DFT results

Au4GaMg5 (P4/mmm) | DFT-r2SCAN | DOS at the Fermi level (SOC included) 0.29 per eV per atom